We ran HSE06 on a learned potential's paths on O vacancy (V_{O}) diffusion in brookite O2Ti in Pbca (ion charge: -2, path: the easiest) and found that its diffusion energy barrier is 1.36 eV.
We ran HSE06 on a learned potential's paths on Sc vacancy (V_{Sc}) diffusion in zircon-type AsO4Sc in I4_1/amd (ion charge: 3, path: the easiest) and found that its diffusion energy barrier is 1.83 eV.
We ran RPA+ on HSE06's orbitals on Co_{i} migration in fluorite-type CaF2 (charge state +1, unpaired electrons: 2) (remark: r2SCAN's value in the smaller cell, where this and the later corrections are taken, differs from the larger cell's by 0.27 eV; this method missed its lab check) and found that its migration energy for three-dimensional diffusion is 1.86 eV.
When Ba migration by the interstitial mechanism in rock-salt BaO in Fm-3m (charge: 2, path: the easiest) is calculated with r2SCAN on a learned potential's paths, the diffusion energy barrier is 0.19 eV.
When Cu migration by the interstitial mechanism in Sc2O3 (bixbyite, charge +1) is calculated with RPA+ on HSE06's orbitals (remark: this method missed its lab check), the migration energy for three-dimensional diffusion is 0.18 eV.
We ran DFT-r2SCAN on Ga_{i} migration in diamond-cubic C (charge state +1) and found that its [0 1 1] migration barrier is 3.51 eV.
When Ge_{i} migration in MgO (charge state 0) is calculated with DFT-r2SCAN, the migration energy for two-dimensional diffusion in the (1 1 1) plane is 0.36 eV and the three-dimensional diffusion barrier (upper limit) is 0.57 eV.
We ran DFT-r2SCAN on Cl_{i} migration in zircon-type O4SiZr in I4_1/amd (charge state -1) (remark: In r2SCAN a form with the displaced host atom further from the guest, or the host further rearranged, lies up to 0.5 eV below the lowest compact form) and found that its [0 0 1] migration barrier is 0.06 eV and its three-dimensional diffusion barrier (upper limit) is 0.30 eV.